With r²SCAN, we obtain for YSc3Se2 in C2/m, no. 12 a nearest neighbours (Sc–Se) of 2.70 Å and a nearest neighbours (Y–Se) of 2.86 Å. Calculations on Im-3m Cr(111) on P63/mmc CuS(0001) with r2SCAN+rVV10 yield a work of separation of 3.55 J/m², a shortest distance across of 2.33 Å and a contact potential of 0.107 eV. With r²SCAN, we obtain for BaZnSnF6 in P3, no. 143 a bulk over shear modulus of 2.18, a longitudinal sound speed of 3.84 km/s, a transverse sound speed of 2.05 km/s, a mean sound speed of 2.29 km/s, a Debye temperature of 277 K and a minimum lattice thermal conductivity of 0.73 W/(m K). Calculations on CePt2Zn3 in P6/mmm with GGA-PBEsol yield a formation energy of -0.64 eV/atom.